We ran r2SCAN+D3(BJ) on Al2SnSi3O11 (P1) and found that its E_form is -2.8 eV atom⁻¹.
When Mn2ZrSnO6 (R3) is calculated with r2SCAN+U, the n-type DOS effective mass is 0.25 m_0, the electron effective density of states (Nc) at 300 K is 3.2e+18 per cm³, the splitting between the lowest CB and the next like-spin CB is 1.33 eV, the spin splitting between the conduction band edges is 0.21 eV, the effective hole mass is 7.1 m_0 and the valence-band density-of-states effective mass is 8.2 m_0.
We ran EV93 on corundum-type In2O3 (R-3c) (uniaxial strain ∥ [1-100]: -3%) and found that its electron effective mass m* is 0.19 m_0. As measured, unstrained In2O3 (cubic, Ia-3) has an electron mass of 0.3 m_e.
We ran optB88-vdW on KIn(TeO3)2 (Pnma) and found that its E_form is -1.5 eV atom⁻¹.
We ran r2SCAN+SOC on Rh2Pt8Zn (C2/m) and found that its spin magnetization is 0.11 T.
We ran r2SCAN on SnV2CS2 (P-3m1) (remark: with most of the surface rearranged) and found that its equilibrium morphology flatness is 1.63, its Wulff shape elongation is 1 and its E_form (5 nm NP) is -0.570 eV atom⁻¹.
When Sc2NiIn (P4/mmm) is calculated with HSE06, the min. optical phonon freq. at Γ (imag. as negative) is 97.74 cm-1.
We ran r2SCAN on Li4VN3 (Ibca) and found that its splitting of the top two valence bands is 0.02 eV.
We ran DD-RSH-CAM on a S-on-Sb antisite (SSb) in CdAlSbS (R3m) and found that its (+/0) charge transition level above the VBM is 1.23 eV and its (+/0) charge transition level below the CBM is 0.02 eV.
When Sr7Pd4O15 (Pc) is calculated with r2SCAN, the n-type DOS effective mass is 6.0 m_0, the electron effective density of states (Nc) at 300 K is 3.6e+20 per cm³, the energy separation to the next conduction band is 0.00 eV, the effective hole mass is 7.8 m_0, the valence-band density-of-states effective mass is 8.1 m_0 and the NV (300 K) is 5.7e+20 per cm³.
When Tl6ICl5 (C2/m) is calculated with r2SCAN+rVV10, the mean Bader atomic volume of thallium is 31.9 Å³, the mean Bader atomic volume of iodine is 47.4 Å³ and the mean Bader atomic volume of chlorine is 32.0 Å³.
We ran r2SCAN+U on Rb7EuFe6O2(PO4)8 (P-1) and found that its C45 is -2.5 GPa, its C46 is 5.3 GPa and its C56 is 2.2 GPa.